DFT results

compound & symmetry & theory & cell volume [Å³] & number of atoms in the cell \\
\hline
GeC₃O₈ & C2 & AM05 & 215.6 & 24 \\